Computed values

Compound	Symmetry	System	Theory	Remark	Result	experimental value
alpha-oxovanadium(IV) sulfate	-	-	Slack's formula on r²SCAN+U's elastic constants	-	lattice thermal conductivity at 300 K by Slack's formula 10.3 W/(m K)	-
GeSe(100) on a hexagonal MoTe<sub>2</sub>(0001) substrate	-	-	r²SCAN+rVV10 with HSE06 band edges	-	valence offset (film less substrate) 0.26 eV; conduction offset (film less substrate) 0.38 eV	-
TiCo5Ga2	I4/mmm	-	r2SCAN	-	quadrupole coupling size (Ga) 14.8 MHz; highest NQR line (Ga) 7.40 MHz	-
Mg<sub>3</sub>Fe<sub>3</sub>(PO<sub>4</sub>)<sub>4</sub>	P1	-	r²SCANh	-	volume 12.3 Å³ per atom	-
MnAu4Zn7	P-1	-	r2SCAN	-	sizes of spin moments (with spin-orbit coupling, Mn) 3.88 μB	-
Mn<sub>2</sub>Fe<sub>5</sub>Al	I4/mmm	-	r2SCAN	-	magnetic moment 1.55 μB per atom	-
Sr<sub>4</sub>N<sub>2</sub>IF	R-3m	-	r2SCAN	-	energy above hull 17 meV/atom; cohesive energy 4.03 eV/atom; density 4.78 g/cm³; formation energy with spin-orbit coupling -1.667 eV/atom	-
BaZnOSe	P6<sub>3</sub>mc	-	r2SCAN	-	energy above hull 38 meV/atom; cohesive energy 4.19 eV/atom; density 5.37 g/cm³	-
Cu2CdSnS2Se2	Amm2	-	rMS-RPBEl	doubtful: it includes the strain energy of another functional's geometry	energy relative to the Fmm2 order -0.344 meV/atom	-
pyrite-type manganese ditelluride	Pa-3	-	r²SCAN+rVV10	-	bulk modulus 44 GPa	bulk modulus 32.4 GPa (pyrite)
NbPd<sub>2</sub>	I4/mmm	(100) face, 8.4-Å-thick slab	HSE06	-	calculated band gap 0.00 eV	-
wurtzite ZnO	P63mc	vacancy of O next to a vacancy of O	HSE06	v_O–v_O(+4) may not be converged	binding energy (positive if they attract) (v_O(+2) + v_O(+2) → v_O–v_O(+4)) -1.50 eV	-
tetragonal silver mercuric iodide	-	-	r²SCAN and r²SCAN+rVV10	-	static dielectric constant 8.8	-
LuPd<sub>2</sub>Ge	Pnma	-	r2SCAN	-	interband ε2 (3 eV) 12; interband ε2 (5 eV) 7.2	-
MnCo<sub>2</sub>Ir	P4/nmm	-	r2SCAN	-	volume 12.3 Å³ per atom	-
Bi2Sn2Se5	P-3m1	-	r²SCAN + spin-orbit coupling	The undoped crystal's own electrons and holes change the coefficient by 10 μV/K or more up to 10¹⁹ per cm³ at 300 K, up to 10²⁰ at 600 K and up to 10²⁰ at 900 K, and the second set's often at heavier doping and lower temperature too. Those values hang on the gap, and on giving electrons and holes the same relaxation time. r2SCAN usually makes a gap too narrow. HSE06 gives these bands a gap of 0.14 eV	undoped Seebeck coefficient (300 K) 99 μV/K; undoped Seebeck coefficient (600 K) 118 μV/K; undoped Seebeck coefficient (900 K) 90 μV/K	-